First-principles data

Q: What does DFT-r2SCAN give for Zr4MoIn3 in P4/mmm (remark: metallic, and in good metals electrons carry most of the heat)?
A: The Pugh's ratio B/G is 3.06, the longitudinal sound velocity vL is 4.41 km/s, the S-wave velocity VS is 2.10 km/s, the average sound velocity is 2.37 km/s, the Debye temperature θD is 254 K and the minimum phonon thermal conductivity is 0.62 W/(m K).